{"formula": "Y3Sc", "sg": "Imm2", "xc": "r2SCAN", "Drude plasma energy ħΩ_p [eV]": 2.65, "square root of the mean-square Fermi velocity [×10⁵ m/s]": 3.12, "figure of merit ρ0λ [×10⁻¹⁶ Ω m²]": 22.8, "ωp,min [eV]": 2.34, "largest principal value of ωp [eV]": 3.03, "product of resistivity and electron mean free path along the most favourable axis [×10⁻¹⁶ Ω m²]": 18.1}
{"formula": "LiMgPd2Al2", "sg": "P-3m1", "xc": "r2SCAN", "Drude plasma energy ħΩ_p [eV]": 5.96, "square root of the mean-square Fermi velocity [×10⁵ m/s]": 9.13, "figure of merit ρ0λ [×10⁻¹⁶ Ω m²]": 13.1, "ωp,min [eV]": 5.72, "largest principal value of ωp [eV]": 6.08, "product of resistivity and electron mean free path along the most favourable axis [×10⁻¹⁶ Ω m²]": 12.8}
{"formula": "Pd12P5", "sg": "I4/m", "xc": "r2SCAN", "Drude plasma energy ħΩ_p [eV]": 3.21, "square root of the mean-square Fermi velocity [×10⁵ m/s]": 3.54, "figure of merit ρ0λ [×10⁻¹⁶ Ω m²]": 18.2, "ωp,min [eV]": 3.04, "largest principal value of ωp [eV]": 3.53, "product of resistivity and electron mean free path along the most favourable axis [×10⁻¹⁶ Ω m²]": 14.8}
{"formula": "Ta4Nb5Rh", "sg": "P4/mmm", "xc": "r2SCAN", "Drude plasma energy ħΩ_p [eV]": 5.88, "square root of the mean-square Fermi velocity [×10⁵ m/s]": 4.50, "figure of merit ρ0λ [×10⁻¹⁶ Ω m²]": 7.13, "ωp,min [eV]": 4.30, "largest principal value of ωp [eV]": 6.53, "product of resistivity and electron mean free path along the most favourable axis [×10⁻¹⁶ Ω m²]": 5.78}
{"formula": "SrCu2P4", "sg": "I4/mmm", "xc": "r2SCAN", "Drude plasma energy ħΩ_p [eV]": 2.63, "square root of the mean-square Fermi velocity [×10⁵ m/s]": 4.39, "figure of merit ρ0λ [×10⁻¹⁶ Ω m²]": 34.3, "ωp,min [eV]": 2.15, "largest principal value of ωp [eV]": 2.84, "product of resistivity and electron mean free path along the most favourable axis [×10⁻¹⁶ Ω m²]": 29.5}
{"formula": "VCr5Ge2", "sg": "P-4m2", "xc": "r2SCAN", "Drude plasma energy ħΩ_p [eV]": 4.26, "square root of the mean-square Fermi velocity [×10⁵ m/s]": 3.50, "ωp,min [eV]": 3.68, "largest principal value of ωp [eV]": 4.53}
{"formula": "Ca3Au2In", "sg": "P4/mmm", "xc": "r2SCAN", "Drude plasma energy ħΩ_p [eV]": 5.63, "square root of the mean-square Fermi velocity [×10⁵ m/s]": 7.53, "figure of merit ρ0λ [×10⁻¹⁶ Ω m²]": 13.2, "ωp,min [eV]": 4.48, "largest principal value of ωp [eV]": 6.13, "product of resistivity and electron mean free path along the most favourable axis [×10⁻¹⁶ Ω m²]": 11.1}
{"formula": "Zr7Zn", "sg": "Fm-3m", "xc": "r2SCAN", "Drude plasma energy ħΩ_p [eV]": 3.86, "square root of the mean-square Fermi velocity [×10⁵ m/s]": 2.83, "figure of merit ρ0λ [×10⁻¹⁶ Ω m²]": 10.4}